Simulation summary

compound	symmetry	theory	result
Dy3NTe3	P21/c, no. 14	r2SCAN+rVV10	hole mass 12° off [101] 0.23 m_0; hole mass 8° off [10−1] 0.73 m_0; b-axis hole effective mass 1.0 m_0
SrNiGe	P213, no. 198	DFT-r2SCAN	R at λ = 450 nm 51 %; R at λ = 550 nm 55 %; R at λ = 633 nm 55 %; R at λ = 650 nm 54 %